Simulation summary

Within r2SCAN meta-GGA, Sr2Au3Pb (R-3m) (on the lattice of Sr2Au3Ge) is found to have a lowest q = 0 optical phonon frequency ν_opt (minus sign if imaginary) of 34.00 1/cm.

yttrium(III) telluride (Y₂Te₃) (Fddd) (start: r²SCAN, carriers: electrons) was studied in G₀W₀@r²SCAN, with spin-orbit coupling where it matters, averaged at 300 K, over all directions, where its average electron effective mass (G0W0) equals 0.35 m_0.

Within r2SCAN meta-GGA, MnPdGe₂ (P3̄m1) is found to have a volume of 16.8 Å³ per atom.

Within r²SCAN+rVV10 with HSE06 band edges, O replacing Se in Rb₂Pd₃Se₄ (Fddd) (growth conditions giving the lowest defect formation energy) is found to have a formation energy in the 0 charge state with the Fermi level at the valence band maximum of 0.94 eV.